1. Hf6RhBi2 [No. 189]: r2SCAN meta-GGA DOS(E_F) (with SOC) 0.52 per eV per atom
2. C15H13MnNO5 [No. 2]: r2SCAN+rVV10 average partial charge on nitrogen by Bader partitioning -0.73 e, average partial charge on hydrogen by Bader partitioning 0.07 e, average partial charge on manganese by Bader partitioning 1.63 e, average partial charge on carbon by Bader partitioning 0.27 e, average partial charge on oxygen by Bader partitioning -1.18 e
3. NdCu2Ge2 [No. 139]: r2SCAN meta-GGA bulk elastic modulus 107 GPa
4. double perovskite Cs2AgScBr6: r2SCAN+rVV10 highest-frequency Br NQR line 66.4 MHz
5. Fe2TiSi [P4/mmm]: r2SCAN meta-GGA real part of the dielectric function at 633 nm 23, imaginary part of the dielectric constant at a wavelength of 633 nm 24
6. Th2CoAu [P21/m]: r2SCAN meta-GGA maximum ρλ over the transport axes 18.4 ×10⁻¹⁶ Ω m²
7. Mg2NiGa8 [No. 123]: r2SCAN meta-GGA Ni 3d PDOS per atom integrated over occupied states 8.9, normalized first moment of the occupied Ni 3d projected density of states about E_F -2.52 eV, Ga 4s PDOS per atom integrated over occupied states 1.2, normalized first moment of the occupied Ga 4s projected density of states about E_F -6.15 eV, Ga 4p PDOS per atom integrated over occupied states 2.2, normalized first moment of the occupied Ga 4p projected density of states about E_F -4.08 eV
8. Ti3Pt4Bi2Sb2 [No. 121], at a temperature of 300 K: r2SCAN meta-GGA median mean free path Λ of thermal energy carriers 140 nm, median heat-carrier speed 1.9 km/s, thermal-conductivity-weighted median phonon lifetime 64 ps